formula; space group; method; remark; result
NbAl2C2; R-3m; r²SCAN+SOC; -; unit cell volume (hexagonal axes, Z = 3) 178.4 Å³
tetragonal GaInLi₂Te₄; I4̄; r²SCAN+D3(BJ)-ATM; -; "unit cell volume 497.4 Å³; number of formula units Z 2; volume per atom 31.09 Å³"
orthorhombic Hg₃MgSe₂Te₂; Cmm2; LDA; -; "unit cell volume 479.6 Å³; number of formula units Z 2; volume per atom 29.98 Å³"
Pd7InGe2; I4/mmm; r2SCAN; -; "unit cell volume 323.6 Å³; number of formula units Z 2; volume per atom 16.18 Å³"
tetragonal CoFe₂Ru; P4/mmm; SevenNet-0 (machine-learned potential); doubtful: it relaxed to a cell whose proportions differ from the given one's by over 8%; "unit cell volume 49.83 Å³; number of formula units Z 1"
tetragonal Bi₂MgNi₂Zr; I4̄2d; r²SCAN+rVV10; -; "unit cell volume 475.2 Å³; number of atoms in the cell 24"
Sr2Pd5As2; P4/mmm; r2SCAN; -; "unit cell volume 180.1 Å³; number of formula units Z 1"
trigonal Hf₂O₉PbSr₃; P3̄m1; PBEsol; -; "unit cell volume 213.1 Å³; number of atoms in the cell 15"